Within DFT (PBEsol), Zr2TlC (P63/mmc) is found to have a maximum-to-minimum directional resistivity ratio of 5.97, a phonon contribution to the resistivity at room temperature along the best-conducting axis of 10.11 micro-ohm cm, a ρ(300 K) for 8 nm × 8 nm wire of 21.4 micro-ohm cm, a Drude scattering time τ at room temperature of 24.3 fs, a DFT-PBEsol intraband plasma frequency of 3.79 eV and a resistivity due to phonon scattering at 77 K, calculated with Ziman's formula of 1.96 micro-ohm cm.